Calculated properties

- Ni2CoLi (Fm-3m): DFT (r2SCAN) E_form 0.11 eV/atom
- Co3Mn2MoB3 (Pmma): DFT (r2SCAN) E_form -0.33 eV/atom
- koechlinite (MoBi2O6): DFT-PBEsol E_form -1.68 eV/atom
- CdNbI4 (C2/m): r²SCAN+D3(BJ) E_form -0.66 eV/atom
- Li2SiSe3 (Cmc2_1): hybrid DFT (HSE06) (remark: doubtful: it includes the strain energy of another functional's geometry) E_form -0.99 eV/atom
- Ga3Mg2Y (P-3m1): DFT (r2SCAN) E_form -0.34 eV/atom
- MnScCr2Se6 (R3): DFT (r2SCAN) E_form -1.02 eV/atom
- PuBaKO4 (I4mm): DFT (r2SCAN) E_form -2.87 eV/atom